First-principles data

compound & symmetry & system & method & average DOS within approximately ±0.2 eV of the Fermi level [states/eV per atom] \\
\hline
Pd5 Se2(001) slab & C2/c & 10.9 Å thick film & mBEEF & 0.411 \\